First-principles data

Nd2O2(CN2) in P-3m1, no. 164, p-type conduction
functional: r2SCAN with spin–orbit coupling
Seebeck coefficient at 600 K (doping 1e+18 per cm³): 820 μV/K
Seebeck coefficient at 600 K (doping 1e+19 per cm³): 621 μV/K
Seebeck coefficient at 600 K (doping 1e+20 per cm³): 423 μV/K
Seebeck coefficient at 600 K (doping 1e+21 per cm³): 230 μV/K

akimotoite (MgSiO3) in R-3, electrons
functional: r2SCAN with spin–orbit coupling
Seebeck coefficient at 600 K (doping 1e+18 per cm³): -467 μV/K
Seebeck coefficient at 600 K (doping 1e+19 per cm³): -273 μV/K
Seebeck coefficient at 600 K (doping 1e+20 per cm³): -106 μV/K